DFT results

- Ti2WPt [Fm-3m]: DFT (r2SCAN) calculated density 12.78 g/cm³, formation energy with respect to competing phases 54 meV per atom, cohesive energy per atom 6.31 eV per atom, DOS at E_F 0.23 per eV per atom
- glassy Ge–As–Te–S (14 at.% Ge, 10 at.% As, 29.6 at.% Te and 46.4 at.% S): a learned potential mass density (ρ) 3.796 g/cm³, number of atoms per unit volume 32.498 atoms/nm³, mean coordination number 2.435
- Cu1 K1 O1 [Cmcm, #63]: DFT (r2SCAN) calculated density 3.09 g/cm³, formation energy with respect to competing phases 19 meV per atom, cohesive energy per atom 3.60 eV per atom; vs measured: Cu1 K1 O1 (KAgO type, I-4m2): density 3.27 g/cm³ (directly measured density)
- C10H6O6 [C2/c, #15], 0.5 GPa: r2SCAN+D3(BJ) calculated density 1.770 g/cm³, mean nearest-neighbour (NN) spacing 1.172 Å, distance from hydrogen to the furthest atom in its first coordination sphere 1.077 Å
- As4 Cd2 Ge1 [Pnma, #62]: DFT (r2SCAN) calculated density 5.72 g/cm³, formation energy with respect to competing phases 2 meV per atom, cohesive energy per atom 2.65 eV per atom
- N2 Ta3 [P31m, #157]: DFT (r2SCAN) calculated density 15.43 g/cm³, formation energy with respect to competing phases 52 meV per atom, cohesive energy per atom 7.80 eV per atom, DOS at E_F 0.26 per eV per atom
- N6 Ti3 W1 [Ia-3, #206]: DFT (r2SCAN) calculated density 6.43 g/cm³, cohesive energy per atom 6.31 eV per atom
- In4N2PAs [Amm2]: DFT (r2SCAN) calculated density 5.918 g/cm³, mean nearest-neighbour (NN) spacing 2.301 Å, cell parameter a 7.860 Å, cell parameter along the b axis 7.773 Å, unit-cell parameter c 10.90 Å